First-principles data

When ordered CdTe₀.₂₅Se₀.₇₅ (space group Pmm2) is calculated with DFT-HSE06, the calculated minimum vertical gap between the valence and conduction bands is 1.28 eV.
We ran r2SCAN+SOC on ZrCuIn (space group P63mc) and found that its DOS within ~0.2 eV of EF is 0.266 states/eV per atom.
When Y3Sc3IrTe2 (space group P-62m) is calculated with DFT-r2SCAN, the volume is 24.6 Å^3/atom.
We ran DFT-r2SCAN on Ge4 Y5 (space group Cmce) (remark: metallic, and in good metals electrons carry most of the heat) and found that its electronic thermal conductivity κe at room temperature estimated using the Wiedemann-Franz law is 6.7 W m⁻¹ K⁻¹, its B/G is 2.62, its longitudinal elastic wave velocity (vl) is 4.50 km s⁻¹, its transverse speed of sound is 2.27 km s⁻¹, its Debye sound velocity vD is 2.54 km s⁻¹, its Debye characteristic temperature is 261 K and its theoretical minimum κL is 0.60 W m⁻¹ K⁻¹.
When Cr1 Fe1 Ge2 (space group Fm-3m) is calculated with MS-PBEl (remark: doubtful), the DOS within ~0.4 eV of EF is 0.665 states/eV per atom, the electron spin polarization in an energy window around EF is -67.92 % and the largest on-site spin moment is 2.909 μB.
When SrRhGa2 (space group Cmcm) is calculated with DFT-r2SCAN, the Rh 4d electron count per atom (filled states) is 8.5, the centroid of the occupied Rh 4d PDOS (EF = 0) is -2.44 eV, the Ga 4s electron count per atom (filled states) is 1.2, the centroid of the occupied Ga 4s PDOS (EF = 0) is -6.46 eV, the Ga 4p electron count per atom (filled states) is 2.3 and the centroid of the occupied Ga 4p PDOS (EF = 0) is -2.70 eV.
When the (100) surface of CsGdTe4 (space group P4/nbm) (6.8 Å film) is calculated with DFT-HSE06, the surface ionization potential (IP) is 5.13 eV.
We ran DFT-r2SCAN on Ag1 Cl4 Cs5 (space group I4/mmm) (using the Cs₅AgBr₄ cell parameters) and found that its lowest optical phonon frequency at Γ (imaginary shown as negative) is 17.08 cm-1, its average electronic part of the relative permittivity is 2.663 and its static refractive index n(0) averaged over directions is 1.632.
When Ag3Ga3SiSe8 (space group P-4) is calculated with r2SCAN+rVV10, the Ag 4d electron count per atom (filled states) is 9.8, the occupied Ag 4d band centre relative to the VBM is -3.07 eV, the Ga 4s electron count per atom (filled states) is 1.0, the occupied Ga 4s band centre relative to the VBM is -7.44 eV, the Ga 4p electron count per atom (filled states) is 1.7 and the Si 3p electron count per atom (filled states) is 2.3.
We ran HISS on Ge2 Ni2 Pd1 Ti1 (space group P4mm) (remark: doubtful) and found that its volume is 13.8 Å^3/atom.
When P1 Rh3 Sr3 (space group C2/m) is calculated with DFT-r2SCAN, the Re εr at 633 nm wavelength is 3.6 and the ε″(633 nm) is 15.
When Ca2 Si1 (space group Fm-3m) is calculated with DFT-HSE06, the calculated bandgap energy is 1.02 eV. Experiment gives Ca2 Si1 (Pnma) a band gap of 0.9 eV (298 K, from conductivity slope or optical absorption edge, not stated which).
We ran DFT-r2SCAN on Al1 Y2 Zn6 (space group C2/m) and found that its DOS at the Fermi level is 0.43 per eV per atom.
When Ga6 Hf1 V5 (space group Cmmm) is calculated with DFT-r2SCAN, the Bader partial charge averaged over Hf sites is 1.08 e, the Bader partial charge averaged over V sites is 0.63 e and the Bader partial charge averaged over Ga sites is -0.70 e.
When B1 Ga2 In1 Sb4 (space group Pm) (under biaxial strain of +2% in the (001) plane) is calculated with MS-B86bl, the calculated bandgap energy is 0.00 eV.
When Cl6 Pd1 Zn2 (space group C2/c) is calculated with r2SCAN+rVV10 shifted to the HSE06 gap, the refractive index n (λ → ∞) is 1.89, the high-frequency relative permittivity is 3.59, the refractive index at a wavelength of 589 nm is 1.95, the long-wavelength refractive-index anisotropy is 0.227, the optical anisotropy Δn (589 nm) is 0.270 and the V-number is 21.